Simulation summary

## Ba2Ca(BO3)2 in C2/m, La on Ca's site
r²SCAN with HSE06 band edges results
remark: further charges may be stable
number of unpaired electrons in the +1 charge state: 0.00
number of unpaired electrons in the 0 charge state: 1

## delta′-strontium metasilicate, Si_i defect
r²SCAN with HSE06 band edges results
number of unpaired electrons in the +4 charge state: 0.00
number of unpaired electrons in the +2 charge state: 0.00
number of unpaired electrons in the +1 charge state: 1
number of unpaired electrons in the 0 charge state: 0.00
number of unpaired electrons in the -1 charge state: 1
number of unpaired electrons in the -2 charge state: 0.00

## Pd3Ta2Se8 in #55, Va_Se defect, site 4h at 0.07 0.38 0.5
r²SCAN with HSE06 band edges results
remark: further charges may be stable
number of unpaired electrons in the +1 charge state: 1
number of unpaired electrons in the 0 charge state: 0.00

## Li6NBr3 in Ibca, N on Br's site, site 8e at 0 0.25 0.14
r²SCAN with HSE06 band edges results
remark: further charges may be stable
number of unpaired electrons in the 0 charge state: 2
number of unpaired electrons in the -1 charge state: 1
number of unpaired electrons in the -2 charge state: 0.00

## RbBSe3 in #14, I_Se defect, site 4e at 0.04 0.69 0.86
r²SCAN+rVV10 with HSE06 band edges results
number of unpaired electrons in the +1 charge state: 0.00
number of unpaired electrons in the 0 charge state: 1
number of unpaired electrons in the -1 charge state: 0.00

## YBO2Se in #36, Se_B defect
r²SCAN with HSE06 band edges results
number of unpaired electrons in the +1 charge state: 0.00
number of unpaired electrons in the 0 charge state: 1
number of unpaired electrons in the -1 charge state: 0.00
number of unpaired electrons in the -3 charge state: 0.00

## potassium telluride (K2Te) in #225, Va_K defect
r²SCAN+rVV10 with HSE06 band edges results
remark: further charges may be stable
number of unpaired electrons in the 0 charge state: 1
number of unpaired electrons in the -1 charge state: 0.00

## AlLu3O6 in #36, Lu_i defect
r²SCAN with HSE06 band edges results
number of unpaired electrons in the +3 charge state: 0.00
number of unpaired electrons in the +1 charge state: 0.00
number of unpaired electrons in the 0 charge state: 1
number of unpaired electrons in the -2 charge state: 1

## ordered BaSe0.25S0.75 in #65, S_i defect
r²SCAN+rVV10 with HSE06 band edges results
number of unpaired electrons in the +2 charge state: 0.00
number of unpaired electrons in the +1 charge state: 1
number of unpaired electrons in the 0 charge state: 0.00
number of unpaired electrons in the -2 charge state: 0.00

## ordered Mg0.125Zn0.875Se in #216, Hf_Mg defect
r²SCAN with HSE06 band edges results
remark: further charges may be stable
number of unpaired electrons in the +2 charge state: 0.00
number of unpaired electrons in the +1 charge state: 1

## scheelite yttrium niobate, Cl_O defect
r²SCAN with HSE06 band edges results
number of unpaired electrons in the +1 charge state: 0.00
number of unpaired electrons in the 0 charge state: 1
number of unpaired electrons in the -1 charge state: 0.00

## Mg5BaAs4 in #164, Va_As defect, site 2d at 1/3 2/3 0.39
r²SCAN with HSE06 band edges results
remark: further charges may be stable
number of unpaired electrons in the +3 charge state: 0.00
number of unpaired electrons in the +2 charge state: 1
number of unpaired electrons in the +1 charge state: 0.00

## Pb2B2O5 in #1, Va_B defect, site 1a at 0.49 0.86 0.39
r²SCAN with HSE06 band edges results
remark: further charges may be stable
number of unpaired electrons in the +2 charge state: 1
number of unpaired electrons in the +1 charge state: 0.00
number of unpaired electrons in the -1 charge state: 0.00
number of unpaired electrons in the -3 charge state: 0.00

## orthorhombic silver indium sulfide, In_S defect, site 4a at 0.09 0.13 0.38
r²SCAN with HSE06 band edges results
remark: further charges may be stable
number of unpaired electrons in the +3 charge state: 0.00
number of unpaired electrons in the +1 charge state: 0.00
number of unpaired electrons in the 0 charge state: 1

## germanium disulfide (GeS2) in #137, S_Ge defect
r²SCAN+rVV10 with HSE06 band edges results
number of unpaired electrons in the +2 charge state: 0.00
number of unpaired electrons in the +1 charge state: 1
number of unpaired electrons in the 0 charge state: 0.00
number of unpaired electrons in the -1 charge state: 1
number of unpaired electrons in the -2 charge state: 0.00

## double perovskite Ba2ScTaO6 in Fm-3m, Ba vacancy
r²SCAN with HSE06 band edges results
remark: further charges may be stable
number of unpaired electrons in the +2 charge state: 0.00
number of unpaired electrons in the -1 charge state: 1
number of unpaired electrons in the -2 charge state: 0.00

## Ba3TiS5 in I4/mcm, K on Ba's site, site 8h at 0.16 0.66 0
r²SCAN+rVV10 with HSE06 band edges results
number of unpaired electrons in the +1 charge state: 0.00
number of unpaired electrons in the 0 charge state: 1
number of unpaired electrons in the -1 charge state: 0.00

## KCa4B3O9 in #40, N_O defect, site 8c at 0.03 0.4 0.29
r²SCAN with HSE06 band edges results
number of unpaired electrons in the +1 charge state: 0.00
number of unpaired electrons in the 0 charge state: 1
number of unpaired electrons in the -1 charge state: 0.00

## witherite (BaCO3) in Pnma, Na on Ba's site
r²SCAN with HSE06 band edges results
remark: further charges may be stable
number of unpaired electrons in the 0 charge state: 1
number of unpaired electrons in the -1 charge state: 0.00

## Ca3Ge2P4 in P21/c, Se on P's site, site 4e at 0.0 0.56 0.75
r²SCAN with HSE06 band edges results
number of unpaired electrons in the +1 charge state: 0.00
number of unpaired electrons in the 0 charge state: 1
number of unpaired electrons in the -1 charge state: 0.00

## Y3CuGeSe7 in P63, Ge vacancy
r²SCAN with HSE06 band edges results
remark: further charges may be stable
number of unpaired electrons in the +2 charge state: 0.00
number of unpaired electrons in the +1 charge state: 1
number of unpaired electrons in the -2 charge state: 0.00
number of unpaired electrons in the -4 charge state: 0.00

## Al2CaTe4 in #125, Al_Ca defect
r²SCAN+rVV10 with HSE06 band edges results
number of unpaired electrons in the +1 charge state: 0.00
number of unpaired electrons in the 0 charge state: 1
number of unpaired electrons in the -1 charge state: 0.00

## ordered Mg0.75Hg0.25Se in #31, Li_Mg defect, site 4b at 0.25 0.33 0.5
r²SCAN+rVV10 with HSE06 band edges results
remark: further charges may be stable
number of unpaired electrons in the 0 charge state: 1
number of unpaired electrons in the -1 charge state: 0.00

## AlSiP3 in #62, Va_P defect, site 8d at 0.11 0.06 0.61
r²SCAN with HSE06 band edges results
number of unpaired electrons in the +1 charge state: 0.00
number of unpaired electrons in the 0 charge state: 1